Formula & Symmetry & Case & Functional & Median free path (heat carriers) [nm] & Median speed (heat carriers) [km/s] & Median lifetime (heat carriers) [ps] \\
\hline
BaIn2P2 & P21/m & at 300 K & r2SCAN+rVV10 & 30 & 1.7 & 18 \\